First-principles data

At the r²SCAN+rVV10 level, CaGeN [#129] shows a volume of the unit cell (6 atoms) of 94.14 Å³ and a volume per atom of 15.69 Å³.
At the r2SCAN meta-GGA level, VMo [#65] shows a unit cell volume (4 atoms) of 57.60 Å³.
According to DFT-LDA, Ni<sub>4</sub>Pd<sub>5</sub>Cu [#123] has a cell volume V (Z = 1) of 122.7 Å³.
At the MACE-MPA-0 (machine-learned potential) level, BaIn<sub>6</sub>Ga<sub>2</sub> [#123] (remark: doubtful: it relaxed to a cell whose proportions differ from the given one's by over 8%) shows a unit-cell volume (9 atoms) of 246.3 Å³.
According to r2SCAN meta-GGA, Lu<sub>3</sub>PdAl<sub>5</sub> [#189] has a volume of the conventional unit cell of 174.5 Å³ and a number of atoms in the cell of 9.
At the GGA-PBE level, CdZnO2 [R3m] shows a unit cell volume (hexagonal axes) of 174.4 Å³, a number of formula units Z of 3 and a volume per atom of 14.53 Å³.
At the r2SCAN meta-GGA level, GdRu2Si2 [I4/mmm] shows a volume of the unit cell (10 atoms) of 167.3 Å³.
At the GGA-PBEsol level, CoV<sub>2</sub>S<sub>4</sub> [#12] shows a unit-cell volume (14 atoms) of 191.3 Å³.